Simulation summary

Ga2O3 (space group R3m); optB88-vdW; cell volume (hexagonal axes): 161.1 Å³; number of formula units Z: 3
Al₃P₂As (space group #44); PW91; cell volume: 264.5 Å³; number of atoms in the cell: 12
CuNi₂Hf₃ (space group #123); DFT (PBEsol); cell volume: 94.52 Å³; number of atoms in the cell: 6; volume per atom: 15.75 Å³
PbBa₂S₃ (space group #164); DFT (PBEsol); cell volume (Z = 1): 178.9 Å³; volume per atom: 29.82 Å³
Pd₆Se (space group #166); GFN1-xTB (tight binding); cell volume (hexagonal axes): 329.5 Å³; number of atoms in the cell: 21; volume per atom: 15.69 Å³
AlWNb₂ (space group #123); optB88-vdW; cell volume (4 atoms): 68.64 Å³; volume per atom: 17.16 Å³
MgSrCs₂Br₆ (space group #225); MS0; cell volume: 1465 Å³; number of atoms in the cell: 40; volume per atom: 36.62 Å³
Bi₂Sr₂O₇ (space group #74); r2SCAN meta-GGA; cell volume: 670.8 Å³; number of formula units Z: 4; volume per atom: 15.24 Å³
AlSc₂N₃ (space group #12); MACE-MPA-0 (machine-learned potential); cell volume (24 atoms): 252.5 Å³
PdK₆As₂ (space group #166); r²SCAN+rVV10; cell volume (hexagonal axes): 847.0 Å³; number of formula units Z: 3
HgS (space group R3m); DFT (PBEsol); cell volume (hexagonal axes): 766.1 Å³; number of formula units Z: 15
Ba2CrO4 (space group I4/mmm); SevenNet-l3i5 (machine-learned potential); cell volume (Z = 2): 219.6 Å³; volume per atom: 15.68 Å³
WNb₂O₈ (space group #8); PET-OMat-S (machine-learned potential); cell volume: 322.3 Å³; number of atoms in the cell: 22; volume per atom: 14.65 Å³
Ni₂V₃ (space group #139); MEAM (force field); cell volume (10 atoms): 126.2 Å³
Ca₂Cs₂H₂Cl₃F (space group #63); DFT (PBEsol); cell volume (Z = 4): 990.3 Å³
Ga₃ZnGeP₅ (space group #20); r2SCAN meta-GGA; cell volume (Z = 4): 804.0 Å³